DFT results

K2AgOI (No. 123) by rSCAN (remark: doubtful: it includes the strain energy of another functional's geometry) → formation energy -1.2 eV per atom
Ca2Cu3AgAs4 (No. 115) by r²SCAN → resistivity times mean free path along worst axis 57.7 ×10⁻¹⁶ Ω m²
single-layer PtS2 contacted by Au(111) by r²SCAN+rVV10 → unrelaxed work of separation 0.751 J/m², spacing 2.55 Å, work function of the contact 5.19 eV, change of vacuum level on adding the sheet -0.122 eV
Ti2O2(BO3) (No. 63) by r²SCAN → volume 10 Å³ per atom
Rb2HfBr2Cl4 (No. 139) by r²SCAN+rVV10 → hole mass (in the ab plane) 2.5 m_e, hole mass (along c) 0.96 m_e
Y3Ag3TeS8 (No. 166), hole transport by r²SCAN+SOC → highest power factor over relaxation time (300 K) 14 ×10¹⁰ W/(m K² s), highest power factor over relaxation time (600 K) 42 ×10¹⁰ W/(m K² s), highest power factor over relaxation time (900 K) 69 ×10¹⁰ W/(m K² s)
ordered Mg0.8Zn0.2Se (No. 160) by r²SCAN → powder d 5.55 pm/V, largest d with pump and harmonic polarised alike 8.11 pm/V, Miller ratio 0.115 pm/V
Cm(OH)2F (No. 11) by r²SCAN → distance to the next valence band of its spin 0.04 eV
Ca2SnGeP4 (I-4) by HSE → calculated band gap 1.7 eV
Tb3WO6(BO3) (No. 173), electron trapped by its own lattice distortion by r²SCAN → trapping energy 0.55 eV, level below conduction band 1.38 eV, distortion energy 0.83 eV
Hf3TiN2 (Amm2), (001) surface, ending in Ti over N and, on the other side, ending in Hf over Hf2N by r²SCAN → mean surface energy 2.27 J/m², mean tensile surface stress averaged over directions 1.4 N/m
LaAlSi (I41md) by r²SCAN+rVV10 → shear modulus 61 GPa, Young's modulus 148 GPa
AgHg2GaSe4 (No. 121) by r²SCAN+rVV10 → states at Fermi level with spin-orbit coupling 0.00 per eV per atom
K5GaO4 (No. 59) by r²SCAN+SOC → r2SCAN gap with the coupling 2.41 eV
CaO4 (No. 15) by r²SCAN → density 3.151 g/cm³, mean distance to the nearest neighbour 1.556 Å, lattice constant a 4.758 Å, lattice constant b 7.625 Å, lattice constant c 6.061 Å, β of the conventional cell 93.88 °
Ti7P4 (No. 12) by r²SCAN → formation energy -1.2 eV per atom
trirutile ZnTa2O6, O vacancy defect (VO), 4f position, fractional coordinates 0.31, 0.31, 0 by HSE (remark: further charges may be stable) → transition level above valence band (+2/0) 3.44 eV, transition level below conduction band (+2/0) 1.03 eV
ZnBe2Se3 (No. 9) by r²SCAN → strongest infrared line 461 cm-1, strongest infrared line's intensity 546 km/mol, total infrared intensity 2398 km/mol, highest polar longitudinal frequency 541 cm-1
WB2 (No. 166) by r²SCAN → electrons per atom (filled shells, W 5d) 4.9, band centre from the Fermi level (filled shells, W 5d) -4.36 eV, electrons per atom (filled shells, B 2p) 2.5, band centre from the Fermi level (filled shells, B 2p) -6.21 eV
Ca2SnO4 (I4/mmm) by GW (G0W0 from r²SCAN) → calculated band gap 5.1 eV; vs experiment: Ca2SnO4 (Pbam): band gap 5.05 eV
TaNb2Mo3 (No. 10) by HSEsol → volume 16 Å³ per atom
Fr2LiCoF6 (C2/m) by r²SCAN+U shifted to the HSE06 gap → onset of direct absorption at 1 per μm 4.75 eV, calculated onset above band gap 0.74 eV, onset of direct absorption at 10 per μm 5.14 eV, direct absorption at 589 nm 0.00 per μm, efficiency of an ideal solar cell 0.5 μm thick by direct absorption 0.0 %
C10H8CdCl4N2 (No. 14) by r²SCAN+rVV10 → hole mass (along a) 0.63 m_e
Y8As4PSe3 (No. 166) by r²SCAN → interband ε2 (0.5 eV) 1.8, interband ε2 (0.75 eV) 0.65, interband ε2 (1 eV) 0.57, interband ε2 (1.25 eV) 0.51, interband ε2 (1.5 eV) 0.42, interband ε2 (2 eV) 3.0
TlTaO3 (Fd-3m) by HSE06@PBE → calculated smallest direct gap 2.068 eV
Pd4Pt3Ga (No. 12) by r²SCAN → elastic constant (C11) 283 GPa, elastic constant (C12) 200 GPa, elastic constant (C13) 155 GPa, elastic constant (C22) 248 GPa, elastic constant (C23) 189 GPa, elastic constant (C33) 297 GPa
Ba2HoCu4O8 (Cmmm) by r²SCAN (remark: metallic, and in good metals electrons carry most of the heat) → bulk over shear modulus 2.33, longitudinal sound speed 5.24 km/s, transverse sound speed 2.74 km/s, mean sound speed 3.06 km/s, Debye temperature 384 K, minimum lattice thermal conductivity 1.1 W/(m K)
TlAgZrSeS2 (P21/m) by r²SCAN → energy above hull 0.0 meV/atom, cohesive energy 4.24 eV/atom, density 6.22 g/cm³, formation energy with spin-orbit coupling -1.031 eV/atom
L12 Ni3Ga by r²SCAN → lattice constant a 3.539 Å, density 9.208 g/cm³, mean distance to the nearest neighbour 2.502 Å, mean distance from Ni to its 12 nearest neighbours 2.502 Å; vs experiment: a = 3.582 Å (ordered Cu3Au type)
C12H20CoN2O12 (No. 12), at a pressure of 2 GPa by r²SCAN+SOC → calculated band gap 0.9 eV
Ba4PdO6 (No. 167) by r²SCAN → energy above hull 0.0 meV/atom, cohesive energy 4.98 eV/atom, density 6.51 g/cm³
Pt2Ag4Au3 (No. 12) by r²SCAN → nearest neighbours (Pt–Au) 2.82 Å, nearest neighbours (Pt–Pt) 2.82 Å, nearest neighbours (Pt–Ag) 2.84 Å, nearest neighbours (Ag–Au) 2.86 Å